Calculated properties

| Crystal | Space group | Functional | Computed band gap in one spin channel [eV] |
|---|---|---|---|
| Cr₅CuS₈ | F-43m | HSE06 | 2.49 |
| CuMn₄S₈ | F-43m | HSE06 | 1.57 |